Simulation summary

orthorhombic LaInTe2 (space group #38) by r2SCAN+rVV10 => CV at 50 K 55.6 J/(mol K), CV at 100 K 84.4 J/(mol K), CV at 200 K 95.6 J/(mol K), CV at 298 K 97.6 J/(mol K), CV at 600 K 99.2 J/(mol K), CV at 1000 K 99.6 J/(mol K)
orthorhombic Sc3NiZn2(010) slab (space group #65), film thickness 6.9 Å by PBEsol+DMFT => electronic specific heat coefficient 20.904 mJ/(mol K²)
glassy Hf13.8Zr12.8La8.9O60.7N3.9 by r2SCAN+rVV10 (remark: a learned potential made the glass) => vibrational contribution to the entropy at 300 K 2.57 k_B per atom, zero-point energy 63.2 meV/atom
orthorhombic Zn2NI (space group #62) by DFT-r2SCAN => CV at 50 K 40.4 J/(mol K), CV at 100 K 60.4 J/(mol K), CV at 200 K 76.0 J/(mol K), CV at 298 K 85.2 J/(mol K), CV at 600 K 95.2 J/(mol K), CV at 1000 K 98.0 J/(mol K)
PdSn3 alloyed with Ga at 10 of 24 Sn positions by DFT-r2SCAN => ΔV/V on formation from the elements -4.85 %, formation enthalpy -0.292 eV/atom, ΔE vs. competing phases 0.044 eV/atom
monoclinic Li3Ca2USe6 (space group #12) by DFT-r2SCAN => CV at 50 K 97 J/(mol K), CV at 100 K 204 J/(mol K), CV at 200 K 269 J/(mol K), CV at 298 K 284 J/(mol K), CV at 600 K 295 J/(mol K), CV at 1000 K 298 J/(mol K)
orthorhombic NbGeO4 (space group #65), (001) biaxial strain, ε = +1% by PBEsol+DMFT => electronic specific heat coefficient 4.776 mJ/(mol K²)
tetragonal MnPdPtIn (space group #119) by DFT-r2SCAN => energy above the hull (EAH) 59 meV/atom, atomisation energy per atom 4.46 eV per atom, DOS(EF) 0.36 per eV per atom, bare Sommerfeld coefficient 3.40 mJ/(mol K²), volumetric mass density 12.03 g/cm3, formation energy per atom including spin-orbit coupling -0.589 eV per atom
orthorhombic La3Zn4In4 (space group #71) by DFT-r2SCAN => energy above the hull (EAH) 100 meV/atom, atomisation energy per atom 2.94 eV per atom, DOS(EF) 0.48 per eV per atom, bare Sommerfeld coefficient 12.5 mJ/(mol K²), volumetric mass density 7.06 g/cm3
glassy germanium-selenium-sulfur (32 at.% Ge, 44 at.% Se and 24 at.% S) by r2SCAN+rVV10 (remark: a learned potential made the glass) => vibrational contribution to the entropy at 300 K 4.35 k_B per atom, zero-point energy 33.9 meV/atom
Ti2Ru (space group Cmcm) by PBEsol+DMFT => electronic specific heat coefficient 6.786 mJ/(mol K²)
orthorhombic SrSc4S6 (space group #63) by DFT-r2SCAN => energy above the hull (EAH) 36 meV/atom, atomisation energy per atom 5.47 eV per atom, DOS(EF) 0.40 per eV per atom, bare Sommerfeld coefficient 10.3 mJ/(mol K²), volumetric mass density 3.43 g/cm3
tetragonal BaSrCa2Cu (space group #123) by DFT-r2SCAN => energy above the hull (EAH) 64 meV/atom, atomisation energy per atom 2.37 eV per atom, DOS(EF) 0.72 per eV per atom, bare Sommerfeld coefficient 8.45 mJ/(mol K²), volumetric mass density 2.87 g/cm3
monoclinic PdCo2Pt5Ni2 (space group #10) by PBEsol+DMFT => electronic specific heat coefficient 114.0 mJ/(mol K²)
tetragonal Y3Ru2In (space group #123) by PBEsol+DMFT => electronic specific heat coefficient 8.016 mJ/(mol K²)
orthorhombic Ag2AuZn2 (space group #71) by DFT-r2SCAN => energy above the hull (EAH) 80 meV/atom, atomisation energy per atom 2.47 eV per atom, DOS(EF) 0.25 per eV per atom, bare Sommerfeld coefficient 3.00 mJ/(mol K²), volumetric mass density 10.86 g/cm3, formation energy per atom including spin-orbit coupling -0.050 eV per atom
tetragonal BaAg2Te2 (space group #139) by DFT-r2SCAN => lowest zone-centre optic mode frequency (negative when imaginary) 48.16 1/cm, mean coefficient of linear thermal expansion at T = 300 K 26.93 10⁻⁶/K, linear thermal expansion coefficient perpendicular to the c axis at 300 K 36.90 10⁻⁶/K, linear thermal expansion coefficient parallel to the c axis at 300 K 6.976 10⁻⁶/K, Grüneisen parameter at 300 K 2.481, constant-pressure heat capacity (Cp) at 300 K 130.55 J/(mol K)
tetragonal Y4CAsS2 (space group #139) by DFT-r2SCAN => energy above the hull (EAH) 109 meV/atom, atomisation energy per atom 5.83 eV per atom, DOS(EF) 0.20 per eV per atom, bare Sommerfeld coefficient 3.84 mJ/(mol K²), volumetric mass density 5.00 g/cm3
hexagonal CeCo3B2 (space group #191) by DFT-r2SCAN => energy above the hull (EAH) 0.0 meV/atom, atomisation energy per atom 5.48 eV per atom, DOS(EF) 0.42 per eV per atom, bare Sommerfeld coefficient 5.94 mJ/(mol K²), volumetric mass density 8.53 g/cm3 [measured: Sommerfeld coefficient = 9.72 mJ/(mol K²) (specific heat)]
Ti3InN (space group Pm-3m) by PBEsol+DMFT => electronic specific heat coefficient 14.780 mJ/(mol K²)
hexagonal LaMg3N3 (space group #194) by PET-MAD, harmonic, on a structure that the potential relaxed and DFT didn't => edge ratio ν_high/ν_low of the lowest-lying vibrational band gap predicted by an ML potential (1 for a gapless spectrum) 1.07, EZP (ML potential) 59.4 meV/atom, harmonic lattice entropy at 298 K from ML force field phonons 142.8 J/(mol K)
Ba2TbNbO6 (space group I4/m) by DFT-r2SCAN => entropy of lattice vibrations at 50 K 28 J/(mol K), entropy of lattice vibrations at 100 K 87 J/(mol K), entropy of lattice vibrations at 200 K 190 J/(mol K), entropy of lattice vibrations at 298 K 268 J/(mol K), entropy of lattice vibrations at 600 K 425 J/(mol K), entropy of lattice vibrations at 1000 K 549 J/(mol K)
monoclinic Y3NiSn3 (space group #12) by r2SCAN+rVV10, harmonic => highest r2SCAN phonon frequency 226 1/cm, vibrational entropy S_vib at 298 K (r2SCAN) 270.9 J/(mol K), softest unstable phonon frequency calculated with the r2SCAN functional (negative, or 0 if there is none) 0 1/cm, r2SCAN rms vibrational amplitude of Sn per Cartesian direction at 0 K 0.0372 angstrom, r2SCAN Sn-projected mean phonon frequency ⟨ω⟩ 122 1/cm, ⟨F⟩_Sn (r²SCAN) 119 N/m
Sc4Co2RhGa (space group R-3m) by DFT-r2SCAN => energy above the hull (EAH) 17 meV/atom, atomisation energy per atom 4.83 eV per atom, DOS(EF) 0.27 per eV per atom, bare Sommerfeld coefficient 5.04 mJ/(mol K²), volumetric mass density 5.80 g/cm3
monoclinic Sc2CrMn3 (space group #5) by DFT-r2SCAN => energy above the hull (EAH) 18 meV/atom, atomisation energy per atom 3.62 eV per atom, DOS(EF) 0.82 per eV per atom, bare Sommerfeld coefficient 11.58 mJ/(mol K²), volumetric mass density 4.83 g/cm3
LiTi2(PO4)3 (space group R-3c) by DFT-r2SCAN => CV at 50 K 41 J/(mol K), CV at 100 K 115 J/(mol K), CV at 200 K 225 J/(mol K), CV at 298 K 292 J/(mol K), CV at 600 K 387 J/(mol K), CV at 1000 K 423 J/(mol K)
monoclinic Zn2Ge2As3P (space group #5) by DFT-r2SCAN => entropy of lattice vibrations at 50 K 26.4 J/(mol K), entropy of lattice vibrations at 100 K 81.6 J/(mol K), entropy of lattice vibrations at 200 K 180.0 J/(mol K), entropy of lattice vibrations at 298 K 250.4 J/(mol K), entropy of lattice vibrations at 600 K 384.0 J/(mol K), entropy of lattice vibrations at 1000 K 484.0 J/(mol K)
HfFeIrGa (space group F-43m), (110) surface, 4.3 Å film by PBEsol+DMFT => electronic specific heat coefficient 33.440 mJ/(mol K²)
tetragonal Ni14AlGe (space group #123) by DFT-r2SCAN => energy above the hull (EAH) 31 meV/atom, atomisation energy per atom 4.67 eV per atom, DOS(EF) 1.14 per eV per atom, bare Sommerfeld coefficient 42.9 mJ/(mol K²), volumetric mass density 8.86 g/cm3
hexagonal ScZnSi (space group #194) by DFT-r2SCAN => energy above the hull (EAH) 29 meV/atom, atomisation energy per atom 3.96 eV per atom, DOS(EF) 0.37 per eV per atom, bare Sommerfeld coefficient 2.64 mJ/(mol K²), volumetric mass density 4.64 g/cm3
rhombohedral CuCNTe (space group #160) by PET-OMAD-S (machine-learned potential) => entropy at 298.15 K 126.76 J/(mol K)
NiMn2O4 (space group Imma) by r2SCAN+U => CV at 50 K 11.9 J/(mol K), CV at 100 K 44.1 J/(mol K), CV at 200 K 102.2 J/(mol K), CV at 298 K 133.0 J/(mol K), CV at 600 K 162.4 J/(mol K), CV at 1000 K 170.1 J/(mol K)